Simulation summary

Calculations on C24H32N4O6 in P-1 with HSE06 yield a calculated least direct gap of 4.35 eV and a calculated band gap with spin-orbit coupling of 4.33 eV.
With r2SCAN, we obtain for Zr6InC in R-3, rhombohedral a mean Bader charge (Zr) of 0.65 e, a mean Bader charge (In) of -1.49 e and a mean Bader charge (C) of -2.39 e.
Calculations on a dilute Ga solute in YB6 in Pm-3m with r2SCAN (remark: it replaces Y) yield a heat of solution at saturation of 0.66 eV, a change of volume of 4.4 Å³ per solute atom and a strongest binding with a neighbouring vacancy of -0.33 eV.
With r2SCAN, we obtain for Tb3Ru2Ge3 in Cmcm an electrons per atom (filled shells, Tb 5d) of 2.1, a band centre from the Fermi level (filled shells, Tb 5d) of -2.23 eV, an electrons per atom (filled shells, Ru 4d) of 7.4, a band centre from the Fermi level (filled shells, Ru 4d) of -2.16 eV, an electrons per atom (filled shells, Ge 4s) of 1.3 and a band centre from the Fermi level (filled shells, Ge 4s) of -8.87 eV.
With r2SCAN, we obtain for BaAuSi in P213, cubic a shear modulus of 25.6 GPa, a Young's modulus of 67.6 GPa, a Poisson ratio of 0.32, a density of 7.57 g/cm³, a hydrostatic bulk modulus of 62.8 GPa and a universal anisotropy index of 0.28.
Calculations on Ca3Al2Sb4 in C2/c with r2SCAN+rVV10 shifted to the HSE06 gap yield a calculated onset above band gap of 0.84 eV, an onset of direct absorption at 10 per μm of 2.21 eV, a direct absorption at 589 nm of 8.5 per μm and an efficiency of an ideal solar cell 0.5 μm thick by direct absorption of 14.1 %.
With r2SCAN+rVV10, we obtain for SrLaPd2Sb2 in P-3m1, trigonal a mean Bader basin volume (Sr) of 19.7 Å³, a mean Bader basin volume (La) of 22.6 Å³, a mean Bader basin volume (Pd) of 25.2 Å³ and a mean Bader basin volume (Sb) of 31.9 Å³.
With r2SCAN, we obtain for ZnTiTeO6 in P-31c a mean Bader basin volume (Zn) of 9.4 Å³, a mean Bader basin volume (Ti) of 6.8 Å³, a mean Bader basin volume (Te) of 8.4 Å³ and a mean Bader basin volume (O) of 12.6 Å³.